## Ba4Y2Cu6O13 (YBCO6.5) [Fmmm]
DFT-r2SCAN results
elastic stiffness C11: 243 GPa
elastic stiffness C12: 112 GPa
elastic stiffness C13: 59.5 GPa
elastic stiffness C22: 230 GPa
elastic stiffness C23: 53.8 GPa
elastic stiffness C33: 129 GPa

## Pb2(CN2)Br2 [C2/m]
r²SCAN+rVV10 shifted to the HSE06 gap results
refractive index at 18° from [001] at a wavelength of 589 nm: 2.23
refractive index at 589 nm for light polarized along b: 2.29
589 nm refractive index along an indicatrix axis inclined at 11° to a: 2.78

## TaSiP [P4/nmm]
DFT-PBEsol results
E_f: -0.72 eV per atom

## TaNbTe4 [P-6m2]
r²SCAN+rVV10 results
tellurium 5p occupation number per atom: 4.2
centre of gravity of the occupied Te 5p states with respect to the Fermi energy: -2.78 eV

## LiAgGeF6 [P-31c]
DFT-r2SCAN results
fluorine 2p occupation number per atom: 5.6
mean energy of the filled fluorine 2p states measured from the valence band edge: -4.40 eV

## ordered Mg0.75Hg0.25O [Cmmm]
DFT-HSE06 results
calculated electronic band gap: 2.12 eV

## MnTaNbO6 [P42nm]
DFT-HSE06 results
calculated electronic band gap: 2.75 eV

## ordered inverse spinel zinc orthostannate [P4122], Al_Zn, 4a site at (0, 0.22, 0)
DFT-HSE06 results
ε(0/+1) − Ev: 3.29 eV
Ec − ε(0/+1): 0.03 eV